Formula, Space group, Method, Remark, Result
CdCu2SiTe2S2, "C2, No. 5", r²SCAN, signs depend on the cell's orientation, Pockels coefficient (r12) -1.11 pm/V; Pockels coefficient (r61) -0.74 pm/V
SrAl2As2O7, R32, r²SCAN, signs depend on the cell's orientation, Pockels coefficient (r11) -1.03 pm/V; Pockels coefficient (r41) -0.10 pm/V
SnAg2SrS4, "I222, No. 23", r²SCAN, signs depend on the cell's orientation, Pockels coefficient (r52) -3.30 pm/V; Pockels coefficient (r41) -3.19 pm/V; Pockels coefficient (r63) -2.27 pm/V
Ba5P2OS, "Cmc2_1, No. 36", r²SCAN and r²SCAN+rVV10, signs depend on the cell's orientation, Pockels coefficient (r13) 5.57 pm/V; Pockels coefficient (r51) 4.86 pm/V; Pockels coefficient (r42) -1.69 pm/V; Pockels coefficient (r33) 0.82 pm/V; Pockels coefficient (r23) -0.78 pm/V